Compound, Symmetry, Theory, Result
Cd5SeS4, Cmc21, r2SCAN+rVV10, volume of the conventional unit cell 1027 Å³; number of formula units Z 4; volume per atom 25.67 Å³
Ba2GaO3Br, P4/nmm, PET-OMAD-S (machine-learned potential), volume of the conventional unit cell (14 atoms) 261.5 Å³
ordered Hf0.5Zr0.5NiGe2, No. 99, r2SCAN+rVV10, volume of the conventional unit cell (8 atoms) 126.5 Å³
rock-salt germanium telluride, -, LDA, volume of the conventional unit cell 201.6 Å³; number of formula units Z 4
Mg2Ir5InSi2, P4/mbm, r2SCAN, volume of the conventional unit cell 309.2 Å³; number of formula units Z 2; volume per atom 15.46 Å³
VTa, No. 65, PBEsol, volume of the conventional unit cell 61.92 Å³; number of formula units Z 2
ordered InSe0.5S0.5, No. 11, LDA, volume of the conventional unit cell (8 atoms) 212.3 Å³; volume per atom 26.54 Å³
InN, F-43m, PET-OMat-S+D3(BJ) (machine-learned potential), volume of the conventional unit cell (Z = 4) 126.1 Å³; volume per atom 15.77 Å³
G-phase Ta6Co16Si7, -, r2SCAN, volume of the conventional unit cell (Z = 4) 1376 Å³
PdPt4Cd4, No. 139, r2SCAN, volume of the conventional unit cell (Z = 2) 302.2 Å³
FeAl, Pm-3m, r2SCAN, volume of the conventional unit cell 23.13 Å³; number of formula units Z 1
RbZn4P3, R-3m, LAK, volume of the conventional unit cell (hexagonal axes) 512.4 Å³; number of atoms in the cell 24